Simulation summary

With PET-OMat-S (machine-learned potential), we obtain for Ru7Pt (Fmm2) a heat of formation of 0.02 eV atom⁻¹.